Simulation summary

Mg3RhGa3 (C2/m, #12) | DFT-r2SCAN | energy above hull: 55 meV/atom | cohesive energy: 3.06 eV/atom | states at Fermi level: 0.34 per eV per atom | unenhanced Sommerfeld coefficient: 5.60 mJ/(mol K²) | density: 5.01 g/cm³
CeCo4B4 (P42/nmc) | DFT-r2SCAN | energy above hull: 5 meV/atom | cohesive energy: 5.69 eV/atom | states at Fermi level: 0.26 per eV per atom | unenhanced Sommerfeld coefficient: 5.58 mJ/(mol K²) | density: 7.83 g/cm³
CoZn6 (Cmmm) | DFT-r2SCAN | energy above hull: 53 meV/atom | cohesive energy: 1.95 eV/atom | states at Fermi level: 0.29 per eV per atom | unenhanced Sommerfeld coefficient: 4.83 mJ/(mol K²) | density: 7.57 g/cm³
W5Mo11 (Pm) | DFT-r2SCAN | energy above hull: 5 meV/atom | cohesive energy: 6.36 eV/atom | states at Fermi level: 0.52 per eV per atom | unenhanced Sommerfeld coefficient: 19.7 mJ/(mol K²) | density: 13.03 g/cm³ | formation energy with spin-orbit coupling: 0.006 eV/atom
TiMoC2 (R3m, #160) | DFT-r2SCAN | energy above hull: 53 meV/atom | cohesive energy: 6.96 eV/atom | states at Fermi level: 0.05 per eV per atom | unenhanced Sommerfeld coefficient: 0.44 mJ/(mol K²) | density: 6.79 g/cm³
HfTiPd4 (C2/m, #12) | DFT-r2SCAN | energy above hull: 44 meV/atom | cohesive energy: 5.30 eV/atom | states at Fermi level: 0.50 per eV per atom | unenhanced Sommerfeld coefficient: 7.08 mJ/(mol K²) | density: 11.28 g/cm³ | formation energy with spin-orbit coupling: -0.728 eV/atom
Np2Rh3Ir3 (Pmmm, #47) | DFT-r2SCAN | energy above hull: 10 meV/atom | cohesive energy: 6.35 eV/atom | states at Fermi level: 0.92 per eV per atom | unenhanced Sommerfeld coefficient: 17.36 mJ/(mol K²) | density: 17.23 g/cm³ | formation energy with spin-orbit coupling: -0.562 eV/atom
BaPt5Ga2 (Immm, #71) | DFT-r2SCAN | energy above hull: 53 meV/atom | cohesive energy: 5.22 eV/atom | states at Fermi level: 0.30 per eV per atom | unenhanced Sommerfeld coefficient: 5.60 mJ/(mol K²) | density: 14.14 g/cm³ | formation energy with spin-orbit coupling: -0.667 eV/atom
CaY2PuN4 (P2/m, #10) | DFT-r2SCAN | energy above hull: 36 meV/atom | cohesive energy: 5.76 eV/atom | states at Fermi level: 0.004 per eV per atom | unenhanced Sommerfeld coefficient: 0.08 mJ/(mol K²) | density: 7.26 g/cm³ | formation energy with spin-orbit coupling: -1.685 eV/atom
Sr2Pd3GeSb4 (P-4m2, #115) | DFT-r2SCAN | energy above hull: 76 meV/atom | cohesive energy: 3.66 eV/atom | states at Fermi level: 0.34 per eV per atom | unenhanced Sommerfeld coefficient: 8.0 mJ/(mol K²) | density: 7.21 g/cm³ | formation energy with spin-orbit coupling: -0.665 eV/atom
ZrMo2 (P63/mmc) | DFT-r2SCAN | energy above hull: 26 meV/atom | cohesive energy: 5.75 eV/atom | states at Fermi level: 0.53 per eV per atom | unenhanced Sommerfeld coefficient: 3.72 mJ/(mol K²) | density: 8.58 g/cm³; vs lab value: ZrMo2 (C15 Laves, Fd-3m): density 8605 kg/m³ (polycrystal, theoretical density from lattice constant, XRD)
NiPt2Zn8 (Immm, #71) | DFT-r2SCAN | energy above hull: 38 meV/atom | cohesive energy: 2.87 eV/atom | states at Fermi level: 0.25 per eV per atom | unenhanced Sommerfeld coefficient: 6.5 mJ/(mol K²) | density: 10.44 g/cm³ | formation energy with spin-orbit coupling: -0.330 eV/atom
Sr3Bi2F (Pnma, #62) | r2SCAN+rVV10 | energy above hull: 47 meV/atom | cohesive energy: 3.82 eV/atom | states at Fermi level: 0.21 per eV per atom | unenhanced Sommerfeld coefficient: 2.94 mJ/(mol K²) | density: 5.95 g/cm³ | formation energy with spin-orbit coupling: -1.855 eV/atom
Ti6PtSb (Pm-3, #200) | DFT-r2SCAN | energy above hull: 5 meV/atom | cohesive energy: 5.11 eV/atom | states at Fermi level: 0.74 per eV per atom | unenhanced Sommerfeld coefficient: 13.92 mJ/(mol K²) | density: 7.52 g/cm³ | formation energy with spin-orbit coupling: -0.567 eV/atom
NaAg2ZnF6 (P21/c, #14) | DFT-r2SCAN | energy above hull: 28 meV/atom | cohesive energy: 3.35 eV/atom | states at Fermi level: 0.17 per eV per atom | unenhanced Sommerfeld coefficient: 3.9 mJ/(mol K²) | density: 5.38 g/cm³
La3Pd4Sn4 (Immm) | DFT-r2SCAN | energy above hull: 35 meV/atom | cohesive energy: 4.64 eV/atom | states at Fermi level: 0.55 per eV per atom | unenhanced Sommerfeld coefficient: 14.3 mJ/(mol K²) | density: 8.03 g/cm³ | formation energy with spin-orbit coupling: -0.892 eV/atom
Sr2Ir2In3 (C2/m, #12) | DFT-r2SCAN | energy above hull: 33 meV/atom | cohesive energy: 4.06 eV/atom | states at Fermi level: 0.37 per eV per atom | unenhanced Sommerfeld coefficient: 6.09 mJ/(mol K²) | density: 8.84 g/cm³ | formation energy with spin-orbit coupling: -0.470 eV/atom
Pd3CuGa2 (Ibam, #72) | DFT-r2SCAN | energy above hull: 49 meV/atom | cohesive energy: 4.15 eV/atom | states at Fermi level: 0.27 per eV per atom | unenhanced Sommerfeld coefficient: 3.78 mJ/(mol K²) | density: 9.91 g/cm³
Ba2Rh3Sn5 (Ibam, #72) | DFT-r2SCAN | energy above hull: 36 meV/atom | cohesive energy: 4.29 eV/atom | states at Fermi level: 0.56 per eV per atom | unenhanced Sommerfeld coefficient: 13.2 mJ/(mol K²) | density: 8.00 g/cm³ | formation energy with spin-orbit coupling: -0.621 eV/atom
Zn7Ga (I4/mmm) | DFT-r2SCAN | energy above hull: 47 meV/atom | cohesive energy: 1.60 eV/atom | states at Fermi level: 0.28 per eV per atom | unenhanced Sommerfeld coefficient: 5.28 mJ/(mol K²) | density: 7.45 g/cm³
alpha-Fe6Ga5 | DFT-r2SCAN | energy above hull: 10 meV/atom | cohesive energy: 3.94 eV/atom | states at Fermi level: 0.41 per eV per atom | unenhanced Sommerfeld coefficient: 10.6 mJ/(mol K²) | density: 7.85 g/cm³
Sc2HfCu4Si4 (Immm, #71) | DFT-r2SCAN | energy above hull: 0.0 meV/atom | cohesive energy: 5.05 eV/atom | states at Fermi level: 0.26 per eV per atom | unenhanced Sommerfeld coefficient: 6.7 mJ/(mol K²) | density: 6.52 g/cm³ | formation energy with spin-orbit coupling: -0.620 eV/atom
Ni5Te (C2/m) | DFT-r2SCAN | energy above hull: 156 meV/atom | cohesive energy: 4.17 eV/atom | states at Fermi level: 0.93 per eV per atom | unenhanced Sommerfeld coefficient: 13.14 mJ/(mol K²) | density: 9.77 g/cm³ | formation energy with spin-orbit coupling: 0.094 eV/atom
Y4PtSn8 (Pmm2, #25) | DFT-r2SCAN | energy above hull: 52 meV/atom | cohesive energy: 4.38 eV/atom | states at Fermi level: 0.35 per eV per atom | unenhanced Sommerfeld coefficient: 10.7 mJ/(mol K²) | density: 7.47 g/cm³ | formation energy with spin-orbit coupling: -0.661 eV/atom